Calculated properties

## Pb2Mn2O5 [#62]
r2SCAN+U shifted to the HSE06 gap results
refractive index at 589 nm (along a): 3.00
refractive index at 589 nm (along b): 2.95
refractive index at 589 nm (along c): 2.94

## Zn2HfSnO6 [#14]
r2SCAN+D3(BJ) results
mean electronic relative permittivity: 4.464
long-wavelength refractive index (mean over directions): 2.113

## ZnAl2S4 [#227], nitrogen-on-sulfur substitution
r2SCAN with HSE06 band edges results
remark: further charges may be stable
transition level above valence band (0/-1): 0.69 eV
transition level below conduction band (0/-1): 2.74 eV

## VRuRh4 [#65]
DFT (r2SCAN) results
interband ε2 (3 eV): 20
interband ε2 (5 eV): 5.3